DFT results

According to r2SCAN+rVV10, As₄Ba₂Be₂Ce (space group C2/m) has a hole mass (along c) of 0.63 m_e, a hole mass (along b) of 0.85 m_e and a hole mass (normal to the bc plane) of 2.3 m_e.
At the HSE06+D3(BJ) level, Ca2MnO3Br (space group P4/nmm) (remark: not the ground state) shows a volume of 14.8 Å³ per atom.